Simulation summary

compound, symmetry, method, result
PbS3, P2_1/m, r2SCAN+rVV10, average Bader volume of Pb 27.1 Å3; average Bader volume of S 24.9 Å3
C16H13BBrNO2, P2_1, r2SCAN+rVV10, average Bader volume of C 10.1 Å3; average Bader volume of H 6.6 Å3; average Bader volume of B 2.1 Å3; average Bader volume of O 15.9 Å3; average Bader volume of N 17.6 Å3; average Bader volume of Br 35.4 Å3
Fe2TlI8, C2/m, r2SCAN+U+rVV10, average Bader volume of Tl 26.3 Å3; average Bader volume of Fe 14.1 Å3; average Bader volume of I 48.7 Å3
LaBi5, Cmmm, r2SCAN+rVV10, average Bader volume of La 24.2 Å3; average Bader volume of Bi 32.6 Å3
In6Au3Ba2, P-62m, r²SCAN, average Bader volume of Ba 27.6 Å3; average Bader volume of Au 30.4 Å3; average Bader volume of In 25.7 Å3
CdHg2Se3, Cc, r2SCAN+rVV10, average Bader volume of Hg 27.2 Å3; average Bader volume of Cd 22.3 Å3; average Bader volume of Se 32.0 Å3
Y3AgIn, Cmcm, r²SCAN, average Bader volume of Y 20.9 Å3; average Bader volume of Ag 32.2 Å3; average Bader volume of In 37.9 Å3
RuTi3Zr2, R-3m, r²SCAN, average Bader volume of Zr 19.1 Å3; average Bader volume of Ti 14.6 Å3; average Bader volume of Ru 27.4 Å3
Cr2LuSi2, I4/mmm, r²SCAN, average Bader volume of Lu 14.7 Å3; average Bader volume of Cr 13.0 Å3; average Bader volume of Si 20.3 Å3
La2PdCu4Ge3, P-4m2, r²SCAN, average Bader volume of La 21.3 Å3; average Bader volume of Pd 19.6 Å3; average Bader volume of Cu 14.7 Å3; average Bader volume of Ge 19.9 Å3
Ba2PtAu6Bi, C2/m, r²SCAN, average Bader volume of Ba 27.7 Å3; average Bader volume of Pt 24.3 Å3; average Bader volume of Au 25.4 Å3; average Bader volume of Bi 31.2 Å3
Ba2NaCsI6, R3, r2SCAN+rVV10, average Bader volume of Cs 41.0 Å3; average Bader volume of Na 11.0 Å3; average Bader volume of Ba 30.0 Å3; average Bader volume of I 61.1 Å3